DFT results

| Compound | Symmetry | Theory | Magnetisation μ0M in r2SCAN [T] |
|---|---|---|---|
| trigonal Co2Fe | P-3m1, #164 | DFT-r2SCAN | 2.28 |